{"formula": "C4H3IN2", "sg": "Pnma", "xc": "rVV10", "mean atomic volume [Å^3/atom]": 13.0}
{"formula": "La2Ir5B4", "sg": "Fmmm", "case": "neutral vacancy on the Ir sublattice (V(Ir)) (site 1 of 3), 33-atom cell", "xc": "PBEsol", "density of states within about 0.4 eV of the Fermi energy [states/eV per atom]": 0.270}
{"formula": "RbNp2Br11", "sg": "Ibam", "case": "Np-237 Moessbauer spectrometry", "xc": "r²SCAN", "Np isomer shift δ (vs. NpAl2) [mm/s]": -17}
{"formula": "NaLaRuH6", "sg": "F-43m", "xc": "SevenNet-0 (machine-learned potential)", "lowest optical phonon frequency at Γ (imaginary shown as negative) [cm-1]": 93.02}